Calculated properties

Calculations on CaIn (I4/mmm) with r²SCAN yield a volume per atom of 28.2 Å³/atom.